{"formula": "La4N2S3", "sg": "C2/c, #15", "xc": "r2SCAN meta-GGA", "electron effective mass [electron masses]": 1.10}